Calculated properties

Ni2ScTaO6 [R3] | r2SCAN+U | EFG tensor eigenvalue Vzz for Sc 1.50 ×10²¹ V/m² | EFG asymmetry parameter η at the Sc site 0.00 | Sc quadrupolar coupling constant CQ (absolute value) 8.00 MHz | frequency of the uppermost Sc NQR line 1.71 MHz | EFG tensor eigenvalue Vzz for Ta 7.74 ×10²¹ V/m² | EFG asymmetry parameter η at the Ta site 0.00
OsOF4 [P21/c] | r2SCAN+rVV10 | EFG tensor eigenvalue Vzz for O -9.31 ×10²¹ V/m² | EFG asymmetry parameter η at the O site 0.08 | O quadrupolar coupling constant CQ (absolute value) 5.76 MHz | frequency of the uppermost O NQR line 1.73 MHz
KSn(SO4)F [P-1] | DFT-r2SCAN | EFG tensor eigenvalue Vzz for K -1.36 ×10²¹ V/m² | EFG asymmetry parameter η at the K site 0.44 | K quadrupolar coupling constant CQ (absolute value) 1.98 MHz | frequency of the uppermost K NQR line 1.02 MHz | EFG tensor eigenvalue Vzz for Sn -24.0 ×10²¹ V/m² | EFG asymmetry parameter η at the Sn site 0.21
KSrNpCl6 [P-31c] | r2SCAN+U | EFG tensor eigenvalue Vzz for K 0.35 ×10²¹ V/m² | EFG asymmetry parameter η at the K site 0.00 | K quadrupolar coupling constant CQ (absolute value) 0.509 MHz | frequency of the uppermost K NQR line 0.255 MHz | EFG tensor eigenvalue Vzz for Sr 2.82 ×10²¹ V/m² | EFG asymmetry parameter η at the Sr site 0.00
LaIr4In6 [I-42m, No. 121] | DFT-r2SCAN | EFG tensor eigenvalue Vzz for La 14.9 ×10²¹ V/m² | EFG asymmetry parameter η at the La site 0.00 | La quadrupolar coupling constant CQ (absolute value) 74.2 MHz | frequency of the uppermost La NQR line 15.9 MHz
CaMn2P2 [P-3m1] | DFT-r2SCAN | EFG tensor eigenvalue Vzz for Ca -0.52 ×10²¹ V/m² | EFG asymmetry parameter η at the Ca site 0.04 | Ca quadrupolar coupling constant CQ (absolute value) 0.513 MHz | frequency of the uppermost Ca NQR line 0.110 MHz | EFG tensor eigenvalue Vzz for Mn 0.79 ×10²¹ V/m² | EFG asymmetry parameter η at the Mn site 0.91
LiBaNpN3 [Cmcm, No. 63] | DFT-r2SCAN | EFG tensor eigenvalue Vzz for Li 0.115 ×10²¹ V/m² | EFG asymmetry parameter η at the Li site 0.30 | Li quadrupolar coupling constant CQ (absolute value) 0.111 MHz | frequency of the uppermost Li NQR line 0.056 MHz | EFG tensor eigenvalue Vzz for Ba 18.1 ×10²¹ V/m² | EFG asymmetry parameter η at the Ba site 0.16
K2B12F12·2H2O [P21/c, No. 14] | DFT-r2SCAN | EFG tensor eigenvalue Vzz for K -1.11 ×10²¹ V/m² | EFG asymmetry parameter η at the K site 0.64 | K quadrupolar coupling constant CQ (absolute value) 1.62 MHz | frequency of the uppermost K NQR line 0.864 MHz | EFG tensor eigenvalue Vzz for O -15.1 ×10²¹ V/m² | EFG asymmetry parameter η at the O site 0.80
Ba2Ta15O32 [R-3] | DFT-r2SCAN | EFG tensor eigenvalue Vzz for Ba -2.52 ×10²¹ V/m² | EFG asymmetry parameter η at the Ba site 0.00 | Ba quadrupolar coupling constant CQ (absolute value) 14.4 MHz | frequency of the uppermost Ba NQR line 7.19 MHz
Ti3Te2Se2 [C2/m, No. 12] | DFT-r2SCAN | EFG tensor eigenvalue Vzz for Te -6.05 ×10²¹ V/m² | EFG asymmetry parameter η at the Te site 0.21 | EFG tensor eigenvalue Vzz for Se 2.85 ×10²¹ V/m² | EFG asymmetry parameter η at the Se site 0.08
Ba2Ti2O5 [P4/mmm, No. 123] | r2SCAN+U | EFG tensor eigenvalue Vzz for Ti 3.86 ×10²¹ V/m² | EFG asymmetry parameter η at the Ti site 0.00 | Ti quadrupolar coupling constant CQ (absolute value) 23.0 MHz | frequency of the uppermost Ti NQR line 4.94 MHz
Ag3ReCl2F6 [C2/m, No. 12] | DFT-r2SCAN | EFG tensor eigenvalue Vzz for Re 30.2 ×10²¹ V/m² | EFG asymmetry parameter η at the Re site 0.21 | Re quadrupolar coupling constant CQ (absolute value) 1417 MHz | frequency of the uppermost Re NQR line 422 MHz | EFG tensor eigenvalue Vzz for Cl 8.56 ×10²¹ V/m² | EFG asymmetry parameter η at the Cl site 0.93
VFeNiRu [Pmmm] | DFT-r2SCAN | EFG tensor eigenvalue Vzz for Ni 2.38 ×10²¹ V/m² | EFG asymmetry parameter η at the Ni site 0.05 | Ni quadrupolar coupling constant CQ (absolute value) 9.34 MHz | frequency of the uppermost Ni NQR line 4.67 MHz | EFG tensor eigenvalue Vzz for Ru -6.47 ×10²¹ V/m² | EFG asymmetry parameter η at the Ru site 0.04
RbCdAsO4 [P21/m, No. 11] | DFT-r2SCAN | EFG tensor eigenvalue Vzz for As 3.86 ×10²¹ V/m² | EFG asymmetry parameter η at the As site 0.17 | As quadrupolar coupling constant CQ (absolute value) 29.0 MHz | frequency of the uppermost As NQR line 14.6 MHz
CaAgAuGa2 [Imm2, No. 44] | DFT-r2SCAN | EFG tensor eigenvalue Vzz for Ca 1.46 ×10²¹ V/m² | EFG asymmetry parameter η at the Ca site 0.58 | Ca quadrupolar coupling constant CQ (absolute value) 1.44 MHz | frequency of the uppermost Ca NQR line 0.298 MHz
BiInO2 [P63/mmc, No. 194] | DFT-r2SCAN | EFG tensor eigenvalue Vzz for Bi 91.6 ×10²¹ V/m² | EFG asymmetry parameter η at the Bi site 0.00 | Bi quadrupolar coupling constant CQ (absolute value) 935 MHz | frequency of the uppermost Bi NQR line 156 MHz | EFG tensor eigenvalue Vzz for In 8.43 ×10²¹ V/m² | EFG asymmetry parameter η at the In site 0.00
Sr3Pd3Ga2 [Cmcm] | DFT-r2SCAN | EFG tensor eigenvalue Vzz for Ga 2.75 ×10²¹ V/m² | EFG asymmetry parameter η at the Ga site 0.83 | Ga quadrupolar coupling constant CQ (absolute value) 11.4 MHz | frequency of the uppermost Ga NQR line 6.29 MHz
Y3Ni4Zn4 [Immm, No. 71] | DFT-r2SCAN | EFG tensor eigenvalue Vzz for Zn -3.33 ×10²¹ V/m² | EFG asymmetry parameter η at the Zn site 0.17 | Zn quadrupolar coupling constant CQ (absolute value) 9.83 MHz | frequency of the uppermost Zn NQR line 2.93 MHz
CdSnSbAs [Cc] | r2SCAN+rVV10 | EFG tensor eigenvalue Vzz for Cd 2.78 ×10²¹ V/m² | EFG asymmetry parameter η at the Cd site 0.68 | EFG tensor eigenvalue Vzz for Sn -0.98 ×10²¹ V/m² | EFG asymmetry parameter η at the Sn site 0.84 | EFG tensor eigenvalue Vzz for Sb -24.9 ×10²¹ V/m² | EFG asymmetry parameter η at the Sb site 0.66
Hf2Si [P63/mmc, No. 194] | DFT-r2SCAN | EFG tensor eigenvalue Vzz for Si 0.98 ×10²¹ V/m² | EFG asymmetry parameter η at the Si site 0.00
Rb2HfCl4F2 [C2/m, No. 12] | r2SCAN+rVV10 | EFG tensor eigenvalue Vzz for F 2.13 ×10²¹ V/m² | EFG asymmetry parameter η at the F site 0.69
Zr8Sn [I4/mmm] | DFT-r2SCAN | EFG tensor eigenvalue Vzz for Sn -3.91 ×10²¹ V/m² | EFG asymmetry parameter η at the Sn site 0.00
Ni5CrO4(BO3)2 [Pmc21] | r2SCAN+U | EFG tensor eigenvalue Vzz for Cr 3.98 ×10²¹ V/m² | EFG asymmetry parameter η at the Cr site 0.51 | Cr quadrupolar coupling constant CQ (absolute value) 14.4 MHz | frequency of the uppermost Cr NQR line 7.53 MHz
Cu2RuO5 [P4mm, No. 99] | r2SCAN+rVV10 | EFG tensor eigenvalue Vzz for Cu -6.72 ×10²¹ V/m² | EFG asymmetry parameter η at the Cu site 0.41 | Cu quadrupolar coupling constant CQ (absolute value) 35.7 MHz | frequency of the uppermost Cu NQR line 18.4 MHz | EFG tensor eigenvalue Vzz for Ru 38.0 ×10²¹ V/m² | EFG asymmetry parameter η at the Ru site 0.00